Compound  Space group  Theory  Result
Zr4Al2S  C2/m, No. 12  r²SCAN  unit cell volume 280.4 Å³; number of atoms in the cell 14
CoNiPBr  P3m1, No. 156  revPBE  unit cell volume (Z = 1) 74.81 Å³; volume per atom 18.70 Å³
PbGeO3  R-3  r²SCAN  cell volume V (hexagonal axes) 1543 Å³; number of formula units Z 18
ScInS2  R-3m, No. 166  MACE-MPA-0 (machine-learned potential)  unit cell volume (hexagonal axes) 276.5 Å³; number of atoms in the cell 12
SrCuAs  P6_3/mmc, No. 194  HSE06  unit cell volume 135.3 Å³; number of formula units Z 2; volume per atom 22.55 Å³
Pb2ErSbO6  Fm-3m  MACE-MPA-0 (machine-learned potential)  cell volume V (40 atoms) 587.1 Å³
In2GaAlAs4  Cm, No. 8  PET-OMat-S (machine-learned potential)  unit-cell volume 423.6 Å³; number of atoms in the cell 16; volume per atom 26.47 Å³
cesium bromodiiodide (CsI2Br)  R3m, No. 160  r²SCAN  cell volume V (hexagonal axes, 12 atoms) 540.5 Å³
β-tin monosulfide  Cmcm, No. 63  PBEsol  unit cell volume 184.4 Å³; number of formula units Z 4
cesium hexafluorotitanate (Cs2TiF6)  P-3m1, No. 164  r²SCAN  conventional cell volume (Z = 1) 165.2 Å³
RbAuI3  C2/m, No. 12  r²SCAN+rVV10  volume of the unit cell (Z = 4) 794.6 Å³
TiRu2Sb  P4/mmm, No. 123  PBEsol  volume of the unit cell (Z = 1) 60.98 Å³; volume per atom 15.25 Å³
La2Ru2I  P63/mmc  r²SCAN+rVV10  volume of the conventional unit cell 285.7 Å³; number of formula units Z 2; volume per atom 28.57 Å³
RbAu3S2  P-3m1, No. 164  HSE06  unit cell volume (Z = 1) 184.3 Å³
Ba2Zn6In  P-3m1, No. 164  r²SCAN  cell volume 207.2 Å³; number of formula units Z 1; volume per atom 23.03 Å³
TiNi3SiGe  P-6m2, No. 187  vdW-DF2  cell volume (Z = 1) 82.84 Å³; volume per atom 13.81 Å³
beta-Ti3Au  Pm-3n  vdW-DF-C09  volume of the unit cell (8 atoms) 128.3 Å³
TaIrNi2  P4/mmm, No. 123  AM05  volume of the unit cell 51.47 Å³; number of formula units Z 1; volume per atom 12.87 Å³
Ba2CoCuN2  Pmmm, No. 47  PBEsol  unit cell volume (Z = 1) 110.1 Å³
NaSrFeIrO6  P21  r²SCAN+U  cell volume V 233.4 Å³; number of formula units Z 2
ZrGeSiO6  P2, No. 3  SevenNet-l3i5 (machine-learned potential)  unit cell volume 168.5 Å³; number of atoms in the cell 9
GdLiAl3  I4mm, No. 107  MACE-MPA-0 (machine-learned potential)  volume of the unit cell 193.6 Å³; number of formula units Z 2
BaCuCo2Cl8  P-1  r²SCAN+U+rVV10  unit cell volume (Z = 1) 281.2 Å³
Pr8B7Cl7  P-1, No. 2  r²SCAN  unit-cell volume 916.5 Å³; number of atoms in the cell 44; volume per atom 20.83 Å³
Mg2Zn3O5  I-4m2  PET-OMAD-S+D3(BJ) (machine-learned potential)  volume of the unit cell 232.7 Å³; number of atoms in the cell 20
AuAs  P4/nmm, No. 129  r²SCAN+rVV10  cell volume (Z = 2) 76.19 Å³
K11Pt4(HSO3)4(SO3)4Br2Cl7  P1, No. 1  r²SCAN  volume of the conventional unit cell 1147 Å³; number of formula units Z 1; volume per atom 19.11 Å³
Ho10CoGa3  P6_3/mmc, No. 194  PBE  unit cell volume 724.4 Å³; number of formula units Z 2
MoAlP  I4mm, No. 107  r²SCAN  cell volume V (Z = 2) 83.10 Å³
CaOs2O6  Pnma, No. 62  r²SCAN  unit-cell volume (Z = 4) 425.9 Å³
NaGdSSe  R3m, No. 160  PBEsol  unit-cell volume (hexagonal axes) 287.4 Å³; number of atoms in the cell 12; volume per atom 23.95 Å³
Rb2NaAlF6  P-3m1, No. 164  SevenNet-l3i5 (machine-learned potential)  cell volume V (10 atoms) 182.5 Å³